First-principles data

When Pb2HfTiO6 [P4/mmm] is calculated with PET-OMat-S (machine-learned potential), the unit cell volume is 134.6 Å³ and the number of formula units Z is 1. We ran GGA-PBEsol on Ta2ZrMoC4 [Pmmm] and found that its unit cell volume (8 atoms) is 88.91 Å³. When strontium dioxide [I4/mmm] is calculated with r²SCAN, the unit-cell volume (6 atoms) is 83.55 Å³. We ran optPBE-vdW on gallium orthoniobate [Pnc2] and found that its conventional cell volume is 132.5 Å³ and its number of formula units Z is 2. We ran r²SCAN on SrPd3Zn2 [P6/mmm] and found that its cell volume is 109.4 Å³, its number of formula units Z is 1 and its volume per atom is 18.24 Å³. When Sc3RhNi2SiGe2 [Amm2] is calculated with GGA-PBEsol, the cell volume V is 272.4 Å³, the number of atoms in the cell is 18 and the volume per atom is 15.13 Å³. When BaMgGeSe4 [P4/nbm] is calculated with PET-OMAD-S+D3(BJ) (machine-learned potential), the unit-cell volume is 394.5 Å³, the number of atoms in the cell is 14 and the volume per atom is 28.18 Å³. When Cd2Hg2SeTe3 [Ima2] is calculated with GGA-PBEsol, the cell volume V is 1058 Å³ and the number of atoms in the cell is 32.